Simulation summary

PET-OMat-S (machine-learned potential) predicts that PtZn2Si (P63/mmc) has a unit cell volume (Z = 2) of 124.1 Å³.

PET-OMAD-S (machine-learned potential) predicts that GePbCSn (R3m) has a cell volume (hexagonal axes, Z = 3) of 280.0 Å³.